{"formula": "glassy In19Te81 (at.%)", "xc": "r²SCAN+rVV10", "density [g/cm³]": 5.745, "average CN": 2.819, "bond length averaged over all bonds [angstrom]": 2.870}
{"formula": "FeCoB (iron cobalt boride)", "sg": "P4/mbm", "xc": "DFT-r2SCAN", "density [g/cm³]": 7.84, "E_compound − E_competing phases [meV/atom]": 48, "energy of cohesion [eV atom⁻¹]": 5.40, "Fermi-level density of states [per eV per atom]": 0.68}
{"formula": "glassy SiO2–Al2O3–La2O3 (70.1 mol% SiO2, 26.6 mol% Al2O3, 3.2 mol% La2O3)", "xc": "a learned potential", "density [g/cm³]": 2.658, "atomic number density [atoms/nm³]": 72.142, "mean coordination of the cations": 4.256}
{"formula": "CaSSbY", "sg": "R3m", "xc": "rev-vdW-DF2", "density [g/cm³]": 4.47, "E_compound − E_competing phases [meV/atom]": 127, "Fermi-level density of states [per eV per atom]": 0.11}